PET-OMat-S (machine-learned potential) predicts that monoclinic Na2ScSbS4 (space group P2/m) has a cell volume V (8 atoms) of 175.0 Å³. PBEsol predicts that monoclinic MoW2GeSi5 (space group Cm) has a cell volume V of 244.8 Å³ and a number of atoms in the cell of 18. PBEsol predicts that tetragonal AgCuZnSnSe4 (space group I-4) has a cell volume V (Z = 2) of 385.2 Å³ and a volume per atom of 24.08 Å³. r2SCAN+D4 predicts that monoclinic Ba2MgInAu4Zn4 (space group C2/m) has a cell volume V of 540.4 Å³ and a number of atoms in the cell of 24.